DFT results

compound	theory	ΔE_v (Bi4Si3O12 relative to SiC) [eV]
I-43d Bi4Si3O12(100) on 4H SiC(11-20)	r2SCAN+rVV10 with HSE06 band edges	-1.81